First-principles data

Crystal, Space group, Functional, Conventional cell volume [Å³], Number of atoms in the cell
ZrPSe, I4/mmm, r2SCAN+rVV10, 219.8, 12